We ran r2SCAN on Pr2SiO4Te (Pbcm) (at 300 K) and found that its κ$_L$,a is 3.0 W m⁻¹ K⁻¹, its lattice thermal conductivity along the b axis is 3.1 W m⁻¹ K⁻¹ and its κ$_{ph}$ ∥ c is 2.2 W m⁻¹ K⁻¹.

When a-Sn$_{0.44}$Al$_{0.35}$In$_{0.21}$O$_{1.72}$ is calculated with r2SCAN+rVV10 (remark: a learned potential made the glass), the Cahill-Pohl lower limit to the thermal conductivity at 300 K is 1.0 W m⁻¹ K⁻¹, the high-temperature limit of the Cahill-Pohl minimum thermal conductivity is 1.2 W m⁻¹ K⁻¹, the v$_L$ is 5.61 km/s and the transverse sound velocity is 2.98 km/s.

When Au(001) on ZnWO4(010) (wolframite structure) is calculated with r2SCAN+rVV10 with HSE06 band edges, the n-SBH is 1.12 eV.

When monoclinic Fe$_3$Al (P2/m) is calculated with r2SCAN+SOC, the magnetocrystalline anisotropy K is 0.20 MJ/m³, the magnetocrystalline anisotropy (MCA) is 0.021 meV per magnetic atom, the anisotropy field B$_a$ is 0.29 T, the magnetic hardness parameter κ is 0.28, the upper bound on (BH)_max is 342 kJ/m³ and the spin-only saturation magnetization μ₀M_s is 1.79 T. Measurements on Fe3Al (D03, Fm-3m) find a magnetic anisotropy constant of -0.008 MJ/m³ (300 K, ordered). Measurements on Fe3Al (Fm-3m) find a saturation magnetisation of 1.1 T (293 K).

When an In$_{0.5}$Ga$_{0.5}$As$_{0.9375}$P$_{0.0625}$/In$_{0.625}$Al$_{0.375}$As$_{0.75}$P$_{0.25}$ heterostructure (substrate: InP(001)) is calculated with HSE06+SOC, the conduction band discontinuity ΔE$_c$ (positive if higher in the second layer) is 0.423 eV, the valence band discontinuity ΔE$_v$ (positive if higher in the first layer) is 0.249 eV, the calculated bandgap of the first layer is 0.698 eV and the calculated bandgap of the second layer is 1.37 eV.

When CdTcF6 (R-3) is calculated with r2SCAN+SOC, the spin-only saturation magnetization μ₀M_s is 0.30 T.

When a neutral yttrium vacancy (3-fold site) in rhombohedral Y$_8$GaTe$_4$S$_3$ (R$\bar{3}$m) (32-atom cell, μ$_i$ = μ$_i$(pure element)) is calculated with r2SCAN, the E$_{form}$ is 1.33 eV.

When triclinic ZnCrSiO$_5$ (P$\bar{1}$) is calculated with HSE06, the calculated minimum direct band gap is 1.80 eV.

When Sn3AuN (Pm-3m) is calculated with HSE06, the calculated band gap E$_g$ is 0.00 eV.

We ran r2SCAN+rVV10 on cubic YPt$_3$(111) grown on face-centered cubic gold(111) and found that its work per unit area to separate the interface into two free surfaces is 3.05 J/m^2, its smallest cross-interface atomic separation is 2.87 Å and its contact potential is -0.758 eV.

When tetragonal MgTi$_2$Ir$_3$ (P4/mmm) is calculated with r2SCAN, the zz component of the Mg electric-field-gradient tensor in its principal axis system is -0.20 ×10²¹ V/m², the magnesium electric field gradient (EFG) asymmetry parameter is 0.00, the Mg quadrupolar coupling constant C$_Q$ (absolute value) is 0.980 MHz, the position of the highest-frequency peak in the magnesium NQR spectrum is 0.294 MHz, the zz component of the Ti electric-field-gradient tensor in its principal axis system is 0.46 ×10²¹ V/m² and the titanium electric field gradient (EFG) asymmetry parameter is 0.00.

We ran SevenNet-l3i5 (machine-learned potential) on monoclinic LuSbO$_4$ (C2/c) and found that its enthalpy of formation is -2.40 eV per atom.

When monoclinic WMo$_2$S$_2$Se$_4$ (Cm) (+2.4% uniaxial deformation along [010]) is calculated with PET-MAD-S 1.6+D3(BJ) (machine-learned potential) (remark: without LO-TO splitting), the top zone-centre optical mode is 396 cm⁻¹.

We ran r2SCAN on Ti2Bi3Sb (Fmm2) and found that its fractional change in magnetic moment per fractional change in volume is 5.46 and its bulk modulus is 75.1 GPa.

We ran r2SCAN+rVV10 on Fm-3m Al(100) on Im-3m K(100), fit 2 and found that its work per unit area to separate the interface into two free surfaces is 0.648 J/m^2, its smallest cross-interface atomic separation is 3.23 Å and its contact potential is 2.08 eV.

When Se on Mo's site in 2H-MoSe2 (P63/mmc) is calculated with HSE06 (remark: further charges may be stable), the (-/0) defect level above the top of the valence band is 0.73 eV and the (-/0) defect level below the bottom of the conduction band is 0.68 eV.

When cubic ordered Hf$_{0.75}$Zr$_{0.25}$N (Pm$\bar{3}$m) is calculated with r2SCAN, the square root of the Fermi-surface average of v_F² is 10.98 10⁵ m/s, the a-axis plasma frequency is 9.06 eV, the plasma frequency along the b axis is 9.06 eV and the plasma frequency for light polarized along c is 9.06 eV.

When NaTaBr6 (C2/m) is calculated with rVV10, the cell volume per atom is 30.8 Å3/atom.

We ran HSE06 with r2SCAN's spin-orbit shift on monolayer germanium monosulfide stacked on monolayer tin monosulfide and found that its calculated bandgap of the bottom layer is 2.13 eV and its calculated bandgap of the top layer is 2.38 eV.

We ran r2SCAN+rVV10 with HSE06 band edges on Fm-3m NaBr(100) on P63/mmc WSe2(0001) and found that its valence band discontinuity ΔE$_v$ (positive if higher in the film) is -1.76 eV and its conduction band discontinuity ΔE$_c$ (positive if higher in the film) is 2.16 eV.

When sulvanite-type Cu$_3$NbSe$_4$ is calculated with r2SCAN, the 3d-projected electron count per Cu site in the occupied bands is 9.7, the DOS-weighted average of E − E$_{VBM}$ over occupied Cu 3d states is -2.18 eV, the 4d-projected electron count per Nb site in the occupied bands is 4.2, the DOS-weighted average of E − E$_{VBM}$ over occupied Nb 4d states is -3.13 eV, the 4p-projected electron count per Se site in the occupied bands is 4.6 and the DOS-weighted average of E − E$_{VBM}$ over occupied Se 4p states is -3.22 eV.

We ran r2SCAN on tetragonal CaLaRu$_2$Ge$_2$ (P4mm) and found that its ρλ figure of merit along the worst transport axis is 23.8 ×10⁻¹⁶ Ω m².

When HP-Bi2O3 (P31c) is calculated with r2SCAN, the largest linear electro-optic coefficient is 9.50 pm/V, the maximum electro-optic figure of merit n³r is 158 pm/V and the maximum n³r/ε with ε along the applied field is 4.23 pm/V.

We ran r2SCAN+rVV10 on orthorhombic ZnTeO$_3$ (Pbca) (temperature: 300) and found that its lattice thermal conductivity along the most conductive direction at 300 K (BTE, r2SCAN) is 2.41 W m⁻¹ K⁻¹, its r2SCAN-BTE orientationally averaged lattice thermal conductivity at 300 K in the isotopically pure limit is 1.97 W m⁻¹ K⁻¹, its four-phonon contribution to the total scattering rate of heat-carrying phonons at 300 K (BTE, r2SCAN) is 10.6 %, its thermal-conductivity-weighted median phonon mean free path at 300 K from r2SCAN BTE calculations is 17.5 nm, its lattice contribution to the thermal conductivity along a at 300 K (Boltzmann transport, r2SCAN functional) is 1.36 W m⁻¹ K⁻¹ and its b-axis lattice thermal conductivity at 300 K from the Boltzmann transport equation with r2SCAN is 2.41 W m⁻¹ K⁻¹.